Simulation summary

| formula | space group | method | m*_cond (electrons, HSE06 bands) [m0] |
|---|---|---|---|
| Ba₃Ag₂S₄ | C2/m | a thermal average over PBEsol's bands (fitted to HSE06's) | 0.362 |